Computed values

intermetallic La₂Au₃Al₆ (P-62m); r²SCAN; wavelength of the dip in reflectivity 690 nm; reflectance at the dip 45 %